Within r2SCAN with spin–orbit coupling, KS₂F₉ (P1̄, #2) is found to have an E_g (r2SCAN+SOC) of 4.29 eV. Within r2SCAN with spin–orbit coupling, C₁₃H₁₄Br₂Ti (C2/c, #15) is found to have an E_g (r2SCAN+SOC) of 1.87 eV.